Simulation summary

ZrTiFeAl3 (space group R3m) | MVS (remark: another spin order may be lower) | magnetic moment per formula unit: 3.96 μB
Tm4Rh3IrH6 (space group Im-3m) | r²SCAN (remark: 4f moments left out) | net magnetic moment: 0.00 μB/formula unit
Zr7N8 (space group P-1) | r²SCAN | total magnetic moment per formula unit: 0.00 μB
Pt5GaP (space group P4/mmm) | r²SCAN | magnetic moment: 0.00 μB/formula unit
Ce2Ir3Al9 (space group Cmcm) | r²SCAN | total magnetic moment: 0.00 μB/formula unit
YAlC (space group Cmcm) | r²SCAN | total spin moment: 0.00 μB/formula unit
EuHg7Zn8Se8S8 (space group R3m) | r2SCAN+rVV10 (remark: the magnetic order is undecided) | magnetic moment: 6.88 μB/formula unit
SrHf12S8 (space group P2/m) | r²SCAN | net magnetic moment: 0.00 μB per formula unit
NiGaF5 (space group Immm) | HSE (remark: other calculations of this phase find no net moment) | net magnetic moment: 2.00 μB/formula unit
MgPt2 (space group Fd-3m) | r²SCAN | magnetic moment: 0.00 μB/formula unit
cubic CoZrF6 (space group Fm-3m) | GGA-PBEsol (remark: other calculations of this phase find no net moment) | magnetic moment per formula unit: 3.00 μB
TiTa24W7 (space group Fmmm) | r²SCAN (remark: the magnetic order is undecided) | magnetic moment: 0.00 μB/formula unit